1. Mg2NiS2O2 (Cmmm): DFT (LDA) unit cell volume (Z = 2) 175.9 Å³, volume per atom 12.56 Å³